AMSET without the carriers' screening of phonons (r²SCAN's bands fitted to HSE06's, without spin-orbit coupling) gives half-Heusler ScNiSb [F-43m] (temperature: 300, bands: hse06, carriers: holes, doping: 19) a Seebeck coefficient with 10¹⁹ holes per cm³ at 300 K by AMSET of 290 μV/K, a peak power factor with holes at 300 K by AMSET of 40.7 μW/(cm K²), a peak power factor with holes at 300 K by AMSET along the best axis of 40.7 μW/(cm K²), a ratio of the best axis's peak power factor with holes at 300 K by AMSET to the worst axis's at that doping of 1.0 and a peak figure of merit with holes at 300 K for an assumed lattice of 0.74.
AMSET (r²SCAN's bands fitted to HSE06's, without spin-orbit coupling) predicts that titanium dioxide-II [Pbcn] (temperature: 300, bands: hse06, carriers: holes, doping: 19) has a Seebeck coefficient with 10¹⁹ holes per cm³ at 300 K by AMSET of 350 μV/K, a peak power factor with holes at 300 K by AMSET of 26.2 μW/(cm K²), a peak power factor with holes at 300 K by AMSET along the best axis of 45.9 μW/(cm K²), a ratio of the best axis's peak power factor with holes at 300 K by AMSET to the worst axis's at that doping of 3.7 and a peak figure of merit with holes at 300 K for an assumed lattice of 0.57.